With DFT-r2SCAN, we obtain for RbNpS2O8 (No. 14) a shear modulus of elasticity of 16.4 GPa, a Young's modulus of elasticity of 42.0 GPa, a Poisson ratio (ν) of 0.28, a crystal density of 4.94 g cm⁻³, a hydrostatic bulk modulus of 29.7 GPa and a universal anisotropy index (5G_V/GR + KV/KR − 6) of 1.2.